[DFT-r2SCAN] tetragonal YRuRhGa₂ (I4̄m2, no. 119): width of the hyperbolic region = 0.00 eV, average imaginary part of the interband relative permittivity (800–2500 nm) = 47
[DFT-r2SCAN] orthorhombic BaPt₂B (Ima2, no. 46): width of the hyperbolic region = 0.00 eV, average imaginary part of the interband relative permittivity (800–2500 nm) = 22
[DFT-r2SCAN] orthorhombic FeCo₄Zn (Cmmm, no. 65): width of the hyperbolic region = 0.00 eV, average imaginary part of the interband relative permittivity (800–2500 nm) = 26
[DFT-r2SCAN] tetragonal La₃Ta₂N₆ (I4/mmm, no. 139): width of the hyperbolic region = 0.76 eV, average imaginary part of the interband relative permittivity (800–2500 nm) = 1.5
[DFT-r2SCAN] monoclinic Ti₄Nb₄Mo₃ (C2/m, no. 12): width of the hyperbolic region = 0.00 eV, average imaginary part of the interband relative permittivity (800–2500 nm) = 60
[DFT-r2SCAN] tetragonal CaLaPd₅Si₂ (P4/mmm, no. 123): width of the hyperbolic region = 0.00 eV, average imaginary part of the interband relative permittivity (800–2500 nm) = 30
[DFT-r2SCAN] rhombohedral CsPd₂Hg (R3̄m, no. 166): width of the hyperbolic region = 0.69 eV, average imaginary part of the interband relative permittivity (800–2500 nm) = 5.7
[DFT-r2SCAN] YMg11Ag (C2/m): width of the hyperbolic region = 0.00 eV, average imaginary part of the interband relative permittivity (800–2500 nm) = 55
[DFT-r2SCAN] orthorhombic EuAuIn (Pnma, no. 62): width of the hyperbolic region = 0.00 eV, average imaginary part of the interband relative permittivity (800–2500 nm) = 42
[DFT-r2SCAN] tetragonal Ca₂Pt₇ZnP₃ (I4̄m2, no. 119): width of the hyperbolic region = 0.00 eV, average imaginary part of the interband relative permittivity (800–2500 nm) = 37
[r²SCAN+rVV10] monoclinic Y₃GeTe₂ (C2/c, no. 15): width of the hyperbolic region = 0.00 eV, average imaginary part of the interband relative permittivity (800–2500 nm) = 3.4
[DFT-r2SCAN] orthorhombic Sr₂Au₃ (Immm, no. 71): width of the hyperbolic region = 0.00 eV, average imaginary part of the interband relative permittivity (800–2500 nm) = 23
[DFT-r2SCAN] Y2Pt4Ga3Sn (P-4m2): width of the hyperbolic region = 0.00 eV, average imaginary part of the interband relative permittivity (800–2500 nm) = 40
[DFT-r2SCAN] AuSn (Pnma): width of the hyperbolic region = 0.00 eV, average imaginary part of the interband relative permittivity (800–2500 nm) = 45
[DFT-r2SCAN] orthorhombic SrIr₂In₃ (Cmcm, no. 63): width of the hyperbolic region = 0.00 eV, average imaginary part of the interband relative permittivity (800–2500 nm) = 36
[DFT-r2SCAN] Rh5SnB2 (Immm): width of the hyperbolic region = 0.00 eV, average imaginary part of the interband relative permittivity (800–2500 nm) = 48